Calculated properties

VPd7 in I4/mmm, -1% uniaxial strain along [110] by MEAM (force field) (remark: without LO-TO splitting) → maximum zone-center phonon frequency (no LO-TO splitting) 252 1/cm